Computed values

rhombohedral CsRbHCl (R3m), +1.6% biaxial strain in the (0001) plane, other dimensions held by DFT (LDA) → lowest optical-branch frequency at the BZ center (negative for an imaginary mode) 56.48 1/cm
tetragonal CuGa₄Al (I4/mcm) by DFT (r2SCAN) → Fermi-level density of states 0.30 per eV per atom
Rb2BaHg2Se4 (C2/m) by r2SCAN+rVV10 → avg. Bader charge (Rb) 0.81 e, avg. Bader charge (Ba) 1.42 e, avg. Bader charge (Hg) 0.30 e, avg. Bader charge (Se) -0.91 e
cubic Mg₃Cr₂Si₃O₁₂ (Ia3̄d) by r2SCAN+U → C11 279 GPa, C12 106 GPa, C44 58.8 GPa
rhombohedral BaTa₂As₂O₁₁ (R3̄m), +2.4% biaxial strain in the (11-20) plane by DFT (r2SCAN) (remark: doubtful: two programs disagree under PBEsol) → shortest O–X distance (X in the first shell) 1.653 angstrom
monoclinic RbAcSnS₄ (P2₁/m) by r2SCAN+rVV10 → mean atomic volume 30.0 Å3/atom
rhombohedral Mg₅Ta₃N₈(011̄2) (R3̄m), outermost layer Mg₃TaN₄, subsurface Mg₂Ta₂N₄ by DFT (r2SCAN) → work function 2.85 eV
tetragonal Ta₅BiO (P4/mmm) by r2SCAN+rVV10 → shear modulus 44 GPa, E-modulus 120 GPa
monoclinic Zn₂MoO₄(SeO₃) (P2₁), free holes by r2SCAN+SOC (remark: The holes are so heavy that they may hop rather than move in bands, which the calculation assumes) → thermoelectric power at 900 K and a carrier density of 1e+18 cm⁻³ 824 uV/K, thermoelectric power at 900 K and a carrier density of 1e+19 cm⁻³ 626 uV/K, thermoelectric power at 900 K and a carrier density of 1e+20 cm⁻³ 427 uV/K, thermoelectric power at 900 K and a carrier density of 1e+21 cm⁻³ 229 uV/K
hexagonal TiCu₂ (P6/mmm) by DFT (r2SCAN) → in-plane ρλ product 10.73 10⁻¹⁶ Ω m², out-of-plane (c-axis) ρλ product 6.298 10⁻¹⁶ Ω m²
tetragonal NiPdGaAl (P4mm) by DFT (r2SCAN) → position of the reflectivity dip 560 nm, R at the reflectance dip 35 %
Y2AsSb (P3m1) by r2SCAN+rVV10 → DOS near EF (about ±0.2 eV) 0.137 states/eV per atom
orthorhombic ZnSe₂O₅ (Pbcn), at 300 K by DFT (r2SCAN) → κL along a 2.3 W/m-K, κ_lat (b axis) 1.6 W/m-K, c-axis lattice thermal conductivity 2.1 W/m-K
tetragonal La₃Zn₂Si (P4/mmm) by hybrid DFT (HSE06) → calculated band gap Eg 0.00 eV
trigonal ScCu₂AgGa₂ (P3̄m1) by DFT (r2SCAN) → absorptive part of the interband relative permittivity at 0.5 eV 100, absorptive part of the interband relative permittivity at 0.75 eV 69, absorptive part of the interband relative permittivity at 1 eV 32, absorptive part of the interband relative permittivity at 1.25 eV 27, absorptive part of the interband relative permittivity at 1.5 eV 19, absorptive part of the interband relative permittivity at 2 eV 10
SrCo₄Ge₆, thin film exposing the (001) face, about 8 Å thick (on the ordered crystal's own axes) by MGGAC (remark: doubtful: the gap is so narrow that the bands may be crossed or inverted) → calculated band gap Eg 0.07 eV
hexagonal HfPdGa (P6̄2m) by DFT (r2SCAN) → number of electrons in occupied 4p states per Ga atom 2.4, centre of gravity of the occupied Ga 4p states with respect to the Fermi energy -3.20 eV
Ba3Pt2AuAs3 (R32) by DFT (PBEsol) (remark: doubtful) → alloy formation enthalpy from the P6̄m2 parent compounds BaAuAs and BaPtAs -6.554 meV/atom
ZnSe, temperature: 300 by DFT (r2SCAN) → largest eigenvalue of κ_lat (r2SCAN, phonon BTE, T = 300 K) 19.70 W/m-K, mean κ_lat at room temperature with no phonon–isotope scattering (r2SCAN phonon BTE) 20.91 W/m-K, proportion of heat-carrying phonon scattering due to four-phonon interactions in an r2SCAN BTE calculation at room temperature 16.1 %, Λ50 at room temperature (phonon BTE, r2SCAN) 116.0 nm, a-axis lattice thermal conductivity at room temperature (r2SCAN, phonon BTE) 19.70 W/m-K, BTE-calculated b-direction phonon thermal conductivity κph at room temperature in r2SCAN 19.70 W/m-K; vs experimental value: thermal conductivity 18 W/(m K) (cubic, single crystal)
ScNi₂(100) (Fd3̄m) on top of calcium metaantimonate (101̄2) (P3̄1m) by r2SCAN+rVV10 (remark: this method failed a lab check: work of separation) → work per unit area to separate the interface into two free surfaces 4.56 J/m2
tetragonal LaPdGaN (P4/nmm) by DFT (r2SCAN) → 5d-projected local density of states at the Fermi level per eV per lanthanum atom 0.35, 4f-projected local density of states at the Fermi level per eV per lanthanum atom 0.062, 4d-projected local density of states at the Fermi level per eV per palladium atom 0.20, 4s-projected local density of states at the Fermi level per eV per gallium atom 0.077, 4p-projected local density of states at the Fermi level per eV per gallium atom 0.32, 2p-projected local density of states at the Fermi level per eV per nitrogen atom 0.13
SrMgF4 (Cmc21), electrons by HSE06+SOC → thermoelectric power at 900 K and a carrier density of 1e+18 cm⁻³ -562 uV/K, thermoelectric power at 900 K and a carrier density of 1e+19 cm⁻³ -364 uV/K, thermoelectric power at 900 K and a carrier density of 1e+20 cm⁻³ -178 uV/K
orthorhombic Ti₇Nb₃ (Immm) by DFT (r2SCAN) → 3d-projected local density of states at the Fermi level per eV per titanium atom 1.23, 4d-projected local density of states at the Fermi level per eV per niobium atom 0.71
rhombohedral In₃Te₂ (R3̄m) by DFT (r2SCAN) → DOS near EF (about ±0.2 eV) 0.319 states/eV per atom